First-principles data

Calculations on a vacancy on the copper sublattice (V_Cu) in Rb2Cu2TiS4 (space group #132) with r²SCAN with HSE06 band edges yield a (0/-) CTL above the VBM of 0.13 eV and a (0/-) CTL below the CBM of 2.51 eV.
Calculations on silicon replacing arsenic (Si_As) in orthorhombic As2O5 (4a (0.12, 0.03, 0.28)) with r²SCAN with HSE06 band edges (remark: further charges may be stable) yield a (0/-) CTL above the VBM of 1.28 eV and a (0/-) CTL below the CBM of 2.49 eV.
Calculations on the titanium–vacancy complex (Ti_Ga–V_Ga) in monoclinic Ga2O3 with PBE0 yield a (+/0) CTL above the VBM of 1.02 eV and a (0/2-) CTL above the VBM of 2.09 eV.
Calculations on lithium replacing strontium (Li_Sr) in SrCaSn (space group #62) with DD-RSH-CAM yield a (0/-) CTL above the VBM of 0.01 eV and a (0/-) CTL below the CBM of 0.60 eV.
Calculations on the fluorine–hafnium complex (F_O–Hf_Al) in alpha-Al2O3 (space group #167) with DFT-r2SCAN (remark: some electrons of F_O–Hf_Al(-3) may be the host's own; some electrons of F_O–Hf_Al(-4) may be the host's own) yield a (3-/4-) CTL above the VBM of 7.25 eV.
With DFT-HSE06, we obtain for interstitial copper (Cu_i) in Si4N2O5 glass (mean value for the sites sampled) (remark: this method failed its lab check in oxides; a learned potential made the glass; HSE06 spreads holes too much in silica) a (+/0) CTL above the VBM of 3.62 eV, a (+/0) CTL below the CBM of 1.83 eV, a (0/-) CTL above the VBM of 2.88 eV, a (0/-) CTL below the CBM of 2.57 eV, a (+/-) CTL above the VBM of 3.25 eV and a (+/-) CTL below the CBM of 2.20 eV.
With r²SCAN with HSE06 band edges, we obtain for nitrogen replacing oxygen (N_O) in Sc11Nb3O24 (space group #1) (1a (0.59, 0.66, 0.62)) a (3+/2+) CTL above the VBM of 1.30 eV and a (3+/2+) CTL below the CBM of 3.50 eV.
Calculations on a vacancy on the phosphorus sublattice (V_P) in ordered In0.875Al0.125P (space group #216) (16e Wyckoff site, (x, y, z) = (0.88, 0.88, 0.88)) with r²SCAN+rVV10 with HSE06 band edges yield a (+/0) CTL above the VBM of 1.05 eV, a (+/0) CTL below the CBM of 0.65 eV, a (0/-) CTL above the VBM of 1.10 eV and a (0/-) CTL below the CBM of 0.60 eV.
With DFT-HSE06, we obtain for indium replacing zirconium (In_Zr) in monoclinic ZrO2 (remark: the host may rearrange around In_Zr(+1)) a (+/0) CTL above the VBM of 0.41 eV and a (+/0) CTL below the CBM of 4.79 eV.
With DD-RSH-CAM, we obtain for K on Ba's site in BaBe2Si2O7 (space group Pmn21) (remark: further charges may be stable) a (0/-) CTL above the VBM of 2.41 eV and a (0/-) CTL below the CBM of 7.45 eV.
With DFT-HSE06, we obtain for a vacancy on the erbium sublattice (V_Er) in NdEr3S6 (space group #11) (2e Wyckoff site, (x, y, z) = (0.44, 0.25, 0.33)) (remark: 4f levels left out) a (-/3-) CTL above the VBM of 1.11 eV and a (-/3-) CTL below the CBM of 0.69 eV.
Calculations on interstitial hydrogen (H_i) in AgZnAlF6 (space group #163) with DFT-HSE06 yield a (+/-) CTL above the VBM of 3.17 eV and a (+/-) CTL below the CBM of 1.48 eV.